Computed values

cesium uranium oxide (Cs2UO4) [#139] was studied in PBEsol, where its conventional cell volume (Z = 2) equals 283.4 Å³. RaPtO3 [P63mc] was studied in r2SCAN, where its unit cell volume (Z = 2) equals 164.0 Å³ and its volume per atom equals 16.40 Å³. the Ta-Rh-Cu compound TaRhCu4 [#216] was studied in LDA, where its volume of the unit cell equals 291.4 Å³ and its number of formula units Z equals 4. Within r2SCAN+rVV10, ScRuP [Pnma] is found to have a volume of the conventional unit cell of 179.2 Å³ and a number of atoms in the cell of 12. Within PBEsol, lead titanium oxide (Pb2Ti3O8) [#12] is found to have a unit cell volume of 351.6 Å³ and a number of atoms in the cell of 26. the Zr-Ru-Co compound Zr2RuCo3 [#166] was studied in PBEsol, where its unit cell volume (hexagonal axes, 18 atoms) equals 249.9 Å³. Within r2SCAN+SOC, ZrTaIr2 [P4/mmm] is found to have a unit cell volume (Z = 1) of 67.33 Å³. Al2SbAs [#160] was studied in PBE, where its unit-cell volume (hexagonal axes, 12 atoms) equals 321.9 Å³. BaI2 [Pnma] was studied in PBE, where its conventional cell volume equals 713.2 Å³ and its number of formula units Z equals 4. the Nb-Zn compound Nb3Zn [#221] was studied in WC, where its unit cell volume equals 66.91 Å³ and its number of atoms in the cell equals 4. GeSi3O8 [P2/m] was studied in PBE, where its unit cell volume equals 101.4 Å³ and its number of formula units Z equals 1. Within PBEsol, lead cadmium tin telluride (Pb2CdSnTe4) [#166] is found to have a unit cell volume (hexagonal axes) of 746.4 Å³ and a number of atoms in the cell of 24. the Y-Sc-Ni-Al compound YScNiAl2 [#12] was studied in r2SCAN, where its volume of the conventional unit cell (20 atoms) equals 391.0 Å³. TiVIr3Zn [P4/nmm] was studied in r2SCAN, where its cell volume V equals 168.4 Å³ and its number of atoms in the cell equals 12. Within PET-OMat-S (machine-learned potential), the Sc-Ag-In compound ScAgIn [#6] is found to have a unit-cell volume of 63.80 Å³, a number of atoms in the cell of 3 and a volume per atom of 21.27 Å³. ScFePt2 [P4/mmm] was studied in r2SCAN, where its volume of the unit cell (4 atoms) equals 61.48 Å³. the Pd-Co-Sn compound PdCoSn6 [#148] was studied in r2SCAN, where its conventional cell volume (hexagonal axes) equals 568.7 Å³ and its number of formula units Z equals 3. Within Tersoff (force field), Ge3Si [P3m1] is found to have a unit cell volume of 175.5 Å³ and a number of formula units Z of 2. Within r2SCAN, the Hf-Nb-Mn compound HfNbMn [#74] is found to have a unit cell volume of 213.5 Å³ and a number of atoms in the cell of 12. Within r2SCAN, the Co-Ni compound CoNi2 [#164] is found to have a volume of the conventional unit cell (Z = 1) of 31.74 Å³. Within MS0, SbVO4 [#36] is found to have a conventional cell volume (Z = 4) of 301.2 Å³. Within PBE, hafnium iron silicide (Hf2Fe3Si) [#194] is found to have a conventional cell volume of 169.2 Å³, a number of atoms in the cell of 12 and a volume per atom of 14.10 Å³. Within PBE, chromium gallium carbide (Cr3Ga2C) [#213] is found to have a unit cell volume (24 atoms) of 278.2 Å³. SnAl2SrBa2O9 [#164] was studied in MS-B86bl, where its volume of the conventional unit cell (Z = 1) equals 190.3 Å³. Within r2SCANh, sodium yttrium chloride (NaYCl4) [#88] is found to have a unit-cell volume of 595.7 Å³ and a number of formula units Z of 4. Ba2Sr2Ti2Te7Se [P1] was studied in r2SCAN, where its unit-cell volume (14 atoms) equals 514.0 Å³. Cs3RhClF5 [P21/m] was studied in r2SCAN+rVV10, where its volume of the unit cell equals 451.4 Å³, its number of atoms in the cell equals 20 and its volume per atom equals 22.57 Å³. Within PBEsol, cesium lithium telluride (CsLiTe) [#187] is found to have a cell volume of 108.3 Å³ and a number of atoms in the cell of 3. Al2InNAs2 [#119] was studied in r2SCAN, where its unit cell volume (Z = 2) equals 229.2 Å³. Within r2SCAN, Ag2TiWO6 [R3] is found to have a cell volume (hexagonal axes) of 387.4 Å³ and a number of formula units Z of 3. Within vdW-DF3-opt2, TiRhAs [F-43m] is found to have a cell volume of 201.9 Å³ and a number of formula units Z of 4. Within PBEsol, AgNO3 [#161] is found to have a unit cell volume (hexagonal axes, 30 atoms) of 380.9 Å³.